Computed values

When D019 Mg3Cd is calculated with r2SCAN0, the lattice constant a is 6.311 Å and the lattice constant c is 4.966 Å. Measurements on it find a = 6.26, c = 5.07 Å (D0_19, phase below 160 °C). When C8H16N4S2 (P-1) is calculated with r2SCAN+rVV10, the hole mass (at 18° from [1−1−1]) is 1.4 m_e, the hole mass (at 23° from the normal to the bc plane) is 18 m_e and the hole mass (at 9° from [11−1]) is 30 m_e. We ran r2SCAN + SOC on p-type conduction in tetragonal TaO(PO4) and found that its highest power factor over relaxation time (300 K) is 27 ×10¹⁰ W/(m K² s), its highest power factor over relaxation time (600 K) is 49 ×10¹⁰ W/(m K² s) and its highest power factor over relaxation time (900 K) is 61 ×10¹⁰ W/(m K² s). We ran DFT-PBEsol on Ca2CuNiIn4 (Amm2) and found that its elastic Debye temperature is 281.0 K. We ran r2SCAN+rVV10 on PtIn6Bi2 (P-62m) and found that its resistivity times mean free path along worst axis is 20.5 ×10⁻¹⁶ Ω m². When Ta at the Si position (Ta_Si) in amorphous N-Si (42.9 at.% Si, balance N) is calculated with hybrid DFT (HSE06) (remark: this method failed its lab check in oxides; a learned potential made the glass), the standard deviation over sites of the transition level above valence band (+1/0) is 0.46 eV, the standard deviation over sites of the transition level above valence band (0/-1) is 0.42 eV and the standard deviation over sites of the transition level above valence band (+1/-1) is 0.35 eV. When Pb2FeO5 (Cmcm) is calculated with hybrid DFT (HSE06), the computed band gap is 0.00 eV. When NpRu6Al5 (Cmmm) is calculated with DFT (r2SCAN), the bulk modulus is 211 GPa.